Computed values

Mn3Pt4Cu [P4/mmm, #123] was studied in r²SCAN (remark: not the ground state; doubtful: it relaxed to a cell whose proportions differ from the given one's by over 8%), where its lowest zone-center optical phonon frequency (negative if imaginary) equals 61.06 cm⁻¹.
Within r²SCAN, MnRu2Rh9 [P-1] is found to have a Mn 3d contribution to N(EF) in states per eV per Mn atom of 0.49, a Ru 4d contribution to N(EF) in states per eV per Ru atom of 1.16 and a Rh 4d contribution to N(EF) in states per eV per Rh atom of 1.08.
Within r2SCAN+rVV10, Rb2AgBi [Cmcm, #63] is found to have a number of electrons in occupied 6p states per Bi atom of 4.5 and a band center ε_6p − E_VBM of occupied Bi states of -0.77 eV.
Sr3GaTi2O9 [P-3m1, #164] was studied in HSE, where its largest unsigned sphere-projected magnetic moment among oxygen sites equals 0.14 μ_B.
Within r2SCAN+rVV10, C9H10CuN6O [P-1, #2] is found to have an unsigned quadrupole coupling constant (QCC) of O of 6.59 MHz and a maximum oxygen nuclear quadrupole resonance (NQR) frequency of 1.83 MHz.
Within r²SCAN, a neutral vacancy on the tin sublattice (V_Sn) in TbRhSn [P-62m, #189] (Sn-rich) is found to have an E_f of 2.5 eV.
amorphous C0.72Si0.21H0.07 (1.979 g/cc) was studied in r2SCAN+rVV10 (remark: a learned potential made the glass), where its k_min(300 K) in the Cahill-Pohl model equals 1.5 W m-1 K-1, its high-temperature limit of the Cahill-Pohl minimum thermal conductivity equals 2.1 W m-1 K-1, its longitudinal elastic wave speed equals 9.38 km s⁻¹ and its vT equals 5.42 km s⁻¹.
CsW2ReTe3 [P21/m, #11] was studied in r2SCAN+rVV10, where its magnetization M equals 0.0 μB per atom.
Within HSE, CuAlTeS [I212121] is found to have a computed Eg^dir of 1.85 eV, a computed band-gap energy (incl. SOC) of 1.73 eV, a theoretical density of 4.53 g/cc and an energy above the convex hull of competing phases of 66 meV per atom.
Sr2BiVO6 [Cmc21, #36] was studied in r²SCAN, where its square root of the a-axis mean-square displacement of Sr at 298 K equals 0.097 Å, its Sr rms displacement from equilibrium along b, ⟨u_b²⟩^(1/2), at 298 K equals 0.113 Å, its u_rms of Sr along c at 298 K equals 0.092 Å, its square root of the a-axis mean-square displacement of Bi at 298 K equals 0.097 Å, its Bi rms displacement from equilibrium along b, ⟨u_b²⟩^(1/2), at 298 K equals 0.087 Å and its u_rms of Bi along c at 298 K equals 0.081 Å.
BaAgAlF6 [P312, #149] (at 6 GPa) was studied in DFT-LDA (remark: doubtful), where its orientationally averaged effective hole mass (harmonic average) equals 6.261 m₀.
Sr2Pd3Bi2 [C2/m, #12] was studied in r2SCAN+rVV10 (remark: metallic, and in good metals electrons carry most of the heat), where its Pugh's ductility index (B/G) equals 3.35, its compressional wave velocity equals 3.25 km s⁻¹, its transverse sound velocity equals 1.50 km s⁻¹, its Debye-averaged speed of sound equals 1.69 km s⁻¹, its Debye temperature θD equals 173 K and its minimum lattice thermal conductivity equals 0.41 W m-1 K-1.
La2ZnNiS6 [P21, #4] was studied in r2SCAN+rVV10, where its enthalpy of formation equals -1.5 eV per atom.
Within r²SCAN, Na2NiN [P-3m1] is found to have a magnetization M of 0.0 μB per atom.
amorphous Si49Mg43Ti8 oxynitride with 23% N was studied in a learned potential, where its mass per unit volume equals 2.827 g/cc, its number density of atoms equals 82.131 atoms/nm³ and its mean cation coordination number equals 4.433.
Y2CoGa [P21/m, #11] was studied in r²SCAN, where its volume scaling exponent of the magnetic moment equals 2.29 and its bulk modulus (K) equals 63.9 GPa.
Pd5BH4 [I4, #79] was studied in r²SCAN, where its enthalpy of formation equals -0.1 eV per atom.
Within r2SCAN+rVV10, SrCaPdAl [R3m, #160] is found to have an Al-site Vzz of 2.80 ×10²¹ V/m², an EFG asymmetry (Al) of 0.00, an unsigned quadrupole coupling constant (QCC) of Al of 9.93 MHz and a maximum aluminum nuclear quadrupole resonance (NQR) frequency of 2.98 MHz.
Within r2SCAN+rVV10, C10H12N2O7 [P1] is found to have a Pugh's ductility index (B/G) of 2.19, a compressional wave velocity of 4.49 km s⁻¹, a transverse sound velocity of 2.39 km s⁻¹, a Debye-averaged speed of sound of 2.67 km s⁻¹, a Debye temperature θD of 386 K and a minimum lattice thermal conductivity of 1.2 W m-1 K-1.
Within r²SCAN, Mg2OS [Pmmn, #59] is found to have an elastic constant C11 of 160 GPa, an elastic constant C12 of 58.6 GPa, an elastic constant C13 of 48.4 GPa, an elastic constant C22 of 229 GPa, an elastic constant C23 of 67.1 GPa and an elastic constant C33 of 180 GPa.
Within GGA-PBEsol, Mg6STe5 [C2/m, #12] (remark: doubtful) is found to have an orientationally averaged effective hole mass (harmonic average) of 0.517 m₀.
Y8SiP3Te4 [R-3m] was studied in r2SCAN+rVV10, where its imaginary dielectric function ε2 (interband only) at 0.5 eV equals 1.2, its imaginary dielectric function ε2 (interband only) at 0.75 eV equals 0.68, its imaginary dielectric function ε2 (interband only) at 1 eV equals 0.86, its imaginary dielectric function ε2 (interband only) at 1.25 eV equals 0.79, its imaginary dielectric function ε2 (interband only) at 1.5 eV equals 4.1 and its imaginary dielectric function ε2 (interband only) at 2 eV equals 7.2.
Sc3Ga5O12 [Ia-3d, #230] was studied in r²SCAN, where its volume equals 11 A^3/atom.
Pb2NpO5 [Immm, #71] was studied in r2SCAN shifted to the HSE06 gap, where its direct absorption edge (α = 1 μm⁻¹) equals 3.37 eV, its computed optical absorption onset relative to Eg equals 0.34 eV, its direct absorption edge (α = 10 μm⁻¹) equals 3.74 eV, its direct absorption coefficient at 589 nm equals 0.00 per μm and its ideal solar cell efficiency for a 0.5 μm thick absorber with direct absorption only equals 1.9 %.